Q: What does GGA-PBEsol give for Al5N2P3 (R3m) (-1.6% uniaxial strain along [11-20])?
A: The energy relative to the unstrained structure is 1.709 meV/atom and the uniaxial stress σ (positive in tension) is -2.215 GPa.

Q: What does PBEsol+D3(BJ) give for KF (Fm-3m) (-0.8% biaxial strain in the (111) plane)?
A: The energy relative to the unstrained structure is 0.428 meV/atom and the direction-averaged in-plane stress σip (positive for tension) is -0.394 GPa.

Q: What does r²SCAN give for Mg2SiO4 (magnesium orthosilicate) (P-3m1) (-2.4% biaxial strain in the (0001) plane, other dimensions held) (remark: doubtful: two programs disagree under PBEsol)?
A: The energy relative to the unstrained structure is 11.65 meV/atom.

Task: estimate the r²SCAN result for ordered Sc0.2Ga0.4Al0.4N (R3m) (+0.5% biaxial strain in the (0001) plane).
Answer: energy relative to the unstrained structure 0.754 meV/atom and direction-averaged in-plane stress σip (positive for tension) 2.069 GPa

Q: What does r²SCAN give for SrCaAg2AsP (P-3m1) (+1.5% biaxial strain in the (0001) plane)?
A: The energy relative to the unstrained structure is 5.354 meV/atom and the direction-averaged in-plane stress σip (positive for tension) is 2.487 GPa.

Q: What does SevenNet-l3i5 (machine-learned potential) give for CuCNS (P63mc) (+2.25% shear strain between [0001] and [11-20])?
A: The energy relative to the unstrained structure is 0.191 meV/atom and the τ_shear is 0.157 GPa.

Task: estimate the MACE-MPA-0+D3(BJ) (machine-learned potential) result for Sr3Bi2Se6 (R-3m) (-1.5% uniaxial strain along [1-100]).
Answer: energy relative to the unstrained structure 1.152 meV/atom and uniaxial stress σ (positive in tension) -0.830 GPa

Q: What does r²SCAN give for Y3MoO6 (R-3) (+3% biaxial strain in the (10-10) plane) (remark: doubtful: a missing or small moment may come from starting with too little spin, or none)?
A: The energy relative to the unstrained structure is 2.693 meV/atom and the direction-averaged in-plane stress σip (positive for tension) is 2.488 GPa.